{"formula": "MgB2SeS3", "sg": "Cm", "case": "(100) in-plane biaxial strain of +2.25%", "xc": "HSE06 hybrid DFT", "computed Eg^dir [eV]": 3.154, "strain energy per atom [meV per atom]": 6.642, "mean in-plane stress (negative in compression) [GPa]": 2.533}
{"formula": "ordered BaCaCdAs0.5P0.5Bi", "sg": "Cm", "xc": "HSE06 hybrid DFT", "computed Eg^dir [eV]": 0.827}
{"formula": "Ag2PdF4", "case": "thin (010)-oriented layer, ca. 9 Å thick, in the ordered crystal's own setting, outermost F sites occupied by Br", "xc": "HSEsol", "computed Eg^dir [eV]": 2.659}
{"formula": "C3H5NTe2", "sg": "P-1", "xc": "DFT-LDA", "computed Eg^dir [eV]": 1.869}